Simulation summary

We ran SevenNet-0+D3(BJ) (machine-learned potential) on a two-dimensional crystal of matlockite-type bismuth oxychloride (3L) and found that its cleaving energy is 0.42 J m-2. When a two-dimensional crystal of monoclinic Hf2ZrSe6 (C2/m, #12) (2L) is calculated with PBE+D3(BJ), the cleaving energy is 0.45 J m-2. We ran PBE+D3(BJ) on a two-dimensional crystal of rhombohedral WSSe (R3m, #160) (1L) and found that its cleaving energy is 0.59 J m-2. When a two-dimensional crystal of rhombohedral boron oxide (R-3c, #167) (3L) is calculated with rev-vdW-DF2, the cleaving energy is 0.28 J m-2. We ran DFT (LDA) on a two-dimensional crystal of graphite (carbon) (P6_3/mmc, #194) (5L) and found that its cleaving energy is 0.19 J m-2. We ran PET-MAD-S 1.6+D3(BJ) (machine-learned potential) on a two-dimensional crystal of rhombohedral PbTiCl6 (R3, #146) (1L) and found that its cleaving energy is 0.19 J m-2. We ran PBE+D3(BJ) on a two-dimensional crystal of monoclinic W3S5Te (Cm, #8) (2L) and found that its cleaving energy is 0.60 J m-2. When a two-dimensional crystal of 2H-tin disulfide (3L) is calculated with r2SCAN+D3(BJ), the cleaving energy is 0.29 J m-2. When a two-dimensional crystal of rhombohedral Al2SeS (R3m, #160) (3L) is calculated with PBE+D3(BJ), the cleaving energy is 0.29 J m-2. We ran r2SCAN+rVV10 on a two-dimensional crystal of monoclinic SnPtSe4 (P2/m, #10) (1L) and found that its cleaving energy is 0.32 J m-2. When a two-dimensional crystal of monoclinic SnGeSe2 (P2_1/m, #11) (1L) is calculated with rev-vdW-DF2 (remark: doubtful), the cleaving energy is 0.45 J m-2. When a sheet of BiTeCl (P63mc) (1 layer) is calculated with PBE+D3(BJ), the cleaving energy is 0.30 J m-2. When a two-dimensional crystal of monoclinic ZrTiSe4 (P2/m, #10) (3L) is calculated with vdW-DF-C09 (remark: doubtful: it includes the strain energy of another functional's geometry), the cleaving energy is 0.46 J m-2. We ran PBE+D3 on a two-dimensional crystal of brucite (MgH2O2) (1L) and found that its cleaving energy is 0.88 J m-2. When a two-dimensional crystal of monoclinic NbWSn2S8 (Cm, #8) (2L) is calculated with PBE+D3(BJ), the cleaving energy is 0.44 J m-2. We ran PBE+D3(BJ) on a two-dimensional crystal of orthorhombic MoSeTe (Pmn2_1, #31) (1L) and found that its cleaving energy is 0.60 J m-2. When a two-dimensional crystal of rhombohedral cadmium chloride (R-3m, #166) (3L) is calculated with r2SCAN+D3(BJ), the cleaving energy is 0.20 J m-2. We ran PET-MAD-S 1.6+D3(BJ) (machine-learned potential) on a two-dimensional crystal of monoclinic Hf2SSe3 (Pm, #6) (2L) and found that its cleaving energy is 0.35 J m-2. When a two-dimensional crystal of monoclinic WMoS3Se (Cm, #8) (2L) is calculated with PBE+D3(BJ), the cleaving energy is 0.58 J m-2. When a two-dimensional crystal of orthorhombic lanthanum tritelluride (Cmcm, #63) (1L) is calculated with DFT (LDA) (remark: doubtful), the cleaving energy is 0.27 J m-2. When a two-dimensional crystal of rhombohedral molybdenum disulfide (3L) is calculated with PET-OMat-S+D3(BJ) (machine-learned potential), the cleaving energy is 0.50 J m-2. We ran PBE+D3(BJ) on a two-dimensional crystal of tetragonal SnCuO2 (P4mm, #99) (3L) (remark: doubtful) and found that its cleaving energy is 0.48 J m-2. When a two-dimensional crystal of 2H-tantalum disulfide (4L) is calculated with DFT (LDA), the cleaving energy is 0.28 J m-2. When a two-dimensional crystal of rhombohedral InGaSSe (R3m, #160) (1L) is calculated with PET-MAD-S 1.6+D3(BJ) (machine-learned potential), the cleaving energy is 0.30 J m-2. We ran r2SCAN+rVV10 on a two-dimensional crystal of monoclinic ScInNb2S4Se4 (Cm, #8) (2L) and found that its cleaving energy is 0.33 J m-2. When a sheet of GaSbTe3 (R3m) (2 layers) is calculated with DFT (LDA), the cleaving energy is 0.33 J m-2. We ran PBE+D3(BJ) on a two-dimensional crystal of monoclinic SnPtS4 (P2/m, #10) (2L) and found that its cleaving energy is 0.44 J m-2. When a two-dimensional crystal of orthorhombic WMoSe4 (Pmma, #51) (1L) is calculated with PET-MAD-S 1.6+D3(BJ) (machine-learned potential), the cleaving energy is 0.44 J m-2. We ran DFT (LDA) on a sheet of 3R-WS2 (R3m) (1 layer) and found that its cleaving energy is 0.30 J m-2. When a sheet of InTe (P-6m2) (2 layers) is calculated with PBE+D3(BJ), the cleaving energy is 0.31 J m-2. When a two-dimensional crystal of monoclinic HfSSe (P2_1/m, #11) (1L) is calculated with r2SCAN+D3(BJ), the cleaving energy is 0.32 J m-2. We ran SevenNet-l3i5+D3(BJ) (machine-learned potential) on a two-dimensional crystal of monoclinic W2SSe3 (P2/m, #10) (2L) and found that its cleaving energy is 0.53 J m-2.